Calculated properties

compound & space group & system & functional & remark & result \\
\hline
cubic Ni4TiGeO8 & F-43m & - & r2SCAN+U & - & shear modulus 81 GPa; Young's modulus E 213 GPa \\
BaNb2O3(AsO4)2 & R-3m & electrons & r2SCAN with spin–orbit coupling & - & S at carrier concentration 1e+18 cm⁻³ and T = 300 K -520 uV/K; S at carrier concentration 1e+19 cm⁻³ and T = 300 K -321 uV/K; S at carrier concentration 1e+20 cm⁻³ and T = 300 K -127 uV/K; S at carrier concentration 1e+21 cm⁻³ and T = 300 K -101 uV/K \\
hexagonal Y2Co2Te & P63/mmc & - & r²SCAN & - & unscreened plasma energy of the conduction electrons 2.22 eV; unscreened plasma energy (minimum over polarisation directions) 0.36 eV; lowest-energy plasmon 14.55 eV; αs (opaque sample) 56 %; daylight transmittance of a 10 nm film 31 %; hyperbolic bandwidth 0.28 eV \\
triclinic CsS3 & P-1 & - & r2SCAN with spin–orbit coupling & - & intrinsic S(900 K) along the σ_max axis -599 uV/K; thermoelectric power of the undoped crystal along its second-best conducting axis at 900 K 371 uV/K \\
tetragonal TiGeSi & P4/mmm & - & PBEsol & - & DOS within ~0.2 eV of EF 0.817 states/eV per atom; intraband plasma frequency ωp (isotropic average) 5.395 eV; ab-plane unscreened plasma frequency 5.465 eV; Drude plasma frequency for light polarized along c 5.252 eV; direction-averaged ρλ 8.801 10⁻¹⁶ Ω m²; bulk resistivity × MFP, basal plane 8.570 10⁻¹⁶ Ω m² \\
monoclinic indium gallium zinc oxide (InGaZnO4) & P2/m & N_O-Vac_O associate, atomically ordered alloy & PBE0 & the host may rearrange around N_O–v_O(+4); N_O–v_O(+4) may not be converged & (4+/2+) thermodynamic transition level above the valence band edge 1.11 eV \\
amorphous Ga2O3-doped In2O3 (22 mol% Ga2O3) & - & - & r2SCAN+rVV10 & a learned potential made the glass; this method failed its lab check; its conductivities tend to be low & AF thermal conductivity at 300 K 0.792 W/(m K); thermal diffusivity D at T = 300 K 0.316 mm²/s \\
rhombohedral La2SF4 & R-3m & - & r²SCAN & - & upper limit of the phonon spectrum 430 cm⁻¹; ωLO,max at Γ 429 cm⁻¹; ⟨ωph⟩ 220 cm⁻¹; TD derived from the average phonon frequency 422 K; largest phonon band gap 12 cm⁻¹; zero-point energy 40.9 meV atom⁻¹ \\
triclinic C12H4P2Se2 & P-1 & at 6 GPa & PBEsol+D3(BJ) & - & calculated direct band gap 0.219 eV \\
cubic K2NaLuF6 & Fm-3m & - & r²SCAN & - & ΔEf -3.55 eV per atom \\
tetragonal Pd6AgAu & P4/mmm & - & r²SCAN & - & N(EF) 1.00 per eV per atom \\
tetragonal Sr4AuGa & P4/mmm & - & r2SCAN+rVV10 & - & magnetic moment 0.00 μB/atom \\
CaRh4Zn8 & I4/mmm & - & r²SCAN & - & Ca 3d partial density of states at the Fermi level per eV per Ca atom 0.33; Rh 4d partial density of states at the Fermi level per eV per Rh atom 0.41; Zn 3d partial density of states at the Fermi level per eV per Zn atom 0.011 \\
cubic Ca3YAs3 & P213 & - & r²SCAN & - & conduction-band effective mass 2.60 m_e \\
Mg14GaSb & Amm2 & - & r²SCAN & - & second-order elastic constant C11 76.8 GPa; second-order elastic constant C12 23.5 GPa; second-order elastic constant C13 27.0 GPa; second-order elastic constant C22 74.0 GPa; second-order elastic constant C23 27.9 GPa; second-order elastic constant C33 70.5 GPa \\
cubic YScNi4 & F-43m & - & r²SCAN & - & K0 141 GPa \\